Within DFT-r2SCAN, Y₆AsO₁₂ [R3̄] is found to have a D(EF) of 0.46 per eV per atom.